Task: estimate the DFT-r2SCAN result for Na2LiAsSe4 (I-4).
Answer: average volume per atom 25.7 Å3/atom